pyrochlore dysprosium stannate, at T = 300 K by DFT (r2SCAN) -> ω at 50% κph accumulation 48 1/cm, ω at 90% κph accumulation 209 1/cm
VFe2NiPt (space group P2/m), 1/1 SL by MACE-MPA-0 (machine-learned potential) -> VRH shear modulus G 77.04 GPa, Hill-averaged Young's modulus 202.0 GPa, νH 0.311, vL (polycrystal) 5.070 km s⁻¹, polycrystalline shear wave velocity 2.655 km s⁻¹, θD from elastic constants 379.4 K
MgZn7O8 (space group P3m1) by DFT (r2SCAN) -> average LO phonon energy 71 meV
CuNiRhO4 (space group Imma) by hybrid DFT (HSE06) -> maximum absolute site-projected moment within Ni spheres 1.56 Bohr magnetons, maximum absolute site-projected moment within Cu spheres 0.75 Bohr magnetons, maximum absolute site-projected moment within Rh spheres 0.47 Bohr magnetons
Ir2AuB2 (space group I4/mmm) by DFT (r2SCAN) -> abs. cross section per particle volume (small sphere in water, 400–700 nm) 12 μm²/μm³, abs. cross section per particle volume (small sphere in water, 700–1350 nm) 3.5 μm²/μm³
spinel zinc ferrite by hybrid DFT (HSE06) -> calculated direct band gap 2.86 eV [measured: smallest direct gap 2.3 eV (spinel, optical)]
amorphous Sb22Ge8S70 by r²SCAN with HSE06's shift (remark: a learned potential made the glass) -> refractive index (1550 nm) 2.447
SrCaAgZn (space group Amm2) by DFT (r2SCAN) -> 11 component of the elastic stiffness tensor in Voigt notation 53.1 GPa, 12 component of the elastic stiffness tensor in Voigt notation 27.0 GPa, 13 component of the elastic stiffness tensor in Voigt notation 23.9 GPa, 22 component of the elastic stiffness tensor in Voigt notation 39.6 GPa, 23 component of the elastic stiffness tensor in Voigt notation 24.0 GPa, 33 component of the elastic stiffness tensor in Voigt notation 39.8 GPa
In7GaP8 (space group F-43m), P-on-In antisite, crystallographic site 4a located at 0, 0, 0 by r²SCAN+rVV10 with HSE06 band edges (remark: further charges may be stable) -> E_ZPL (hole capture, initial charge +1) 0.92 eV, structural relaxation energy after a defect of charge +1 captures a hole 0.22 eV, average vibrational quantum for hole capture by a center of charge +1 33 meV, S (Huang–Rhys, lower bound) for h⁺ capture at q = +1 6.6, classical nonradiative hole-trapping barrier (defect charge +1 before capture) 0.56 eV, emission maximum assuming radiative hole capture by a center of charge +1 0.70 eV
SrRh4As12 (space group Im-3) by DFT (r2SCAN) -> ε2^inter(3 eV) 25, ε2^inter(5 eV) 12
RePt3 (space group P6_3/mmc) by LDA+SOC (remark: doubtful) -> DOS within ~0.2 eV of EF 0.953 states/eV per atom
Ru2Rh (space group P-3m1) by DFT (r2SCAN) -> average volume per atom 13.6 Å^3/atom